With r2SCAN + spin-orbit coupling, we obtain for MnSbO$_4$ (space group Cmmm) a magnetocrystalline anisotropy K of 1.66 MJ/m³ and an E$_{MCA}$ of 0.71 meV per magnetic atom.
With r2SCAN + spin-orbit coupling, we obtain for CoMnSe$_4$ (space group P2/m) a magnetocrystalline anisotropy K of 0.19 MJ/m³ and a μ₀M_spin of 0.26 T.
Calculations on CuMnTe2 (space group P-4m2) with r2SCAN + spin-orbit coupling yield a magnetocrystalline anisotropy K of -1.17 MJ/m³, an E$_{MCA}$ of -0.80 meV per magnetic atom and a μ₀M_spin of 0.43 T.
Calculations on MgMnF$_4$ (space group Cmmm) with r2SCAN + spin-orbit coupling yield a magnetocrystalline anisotropy K of 0.19 MJ/m³, an E$_{MCA}$ of 0.085 meV per magnetic atom, an anisotropy field of 0.58 T, a magnetic hardness parameter κ of 0.60, a theoretical maximum energy product of 130 kJ/m³ and a μ₀M_spin of 0.81 T.
Calculations on V$_3$Ru$_4$Ga (space group Pmmm) with r2SCAN + spin-orbit coupling yield a magnetocrystalline anisotropy K of 0.093 MJ/m³, an E$_{MCA}$ of 0.021 meV per magnetic atom and a μ₀M_spin of 0.15 T.
With r2SCAN + spin-orbit coupling, we obtain for HfTa$_2$Fe$_9$ (space group R$\bar{3}$m) a magnetocrystalline anisotropy K of 3.21 MJ/m³, an E$_{MCA}$ of 0.36 meV per magnetic atom, an anisotropy field of 6.1 T, a magnetic hardness parameter κ of 1.51, a theoretical maximum energy product of 355 kJ/m³ and a μ₀M_spin of 1.34 T.
With r2SCAN + spin-orbit coupling, we obtain for V$_5$Cr$_3$ (space group P4/mmm) a magnetocrystalline anisotropy K of -0.082 MJ/m³, an E$_{MCA}$ of -0.013 meV per magnetic atom and a μ₀M_spin of 0.13 T.
With r2SCAN + spin-orbit coupling, we obtain for V$_5$Se$_4$S$_4$ (space group C2/m) a magnetocrystalline anisotropy K of 0.082 MJ/m³ and a μ₀M_spin of 0.43 T.